Computed values

Y3LuAl4 in Im-3m by PBEsol → volume of the unit cell (Z = 2) 355.4 Å³
Li3Ba2SrP3 in R32 by GAM → unit-cell volume (hexagonal axes, 27 atoms) 676.4 Å³, volume per atom 25.05 Å³
AgCuZnGeTe4 in I-4 by HSE06+D3 → unit-cell volume 441.0 Å³, number of formula units Z 2
ScNbO4 (scandium orthoniobate) in P21 by PBEsol → unit-cell volume (Z = 2) 129.1 Å³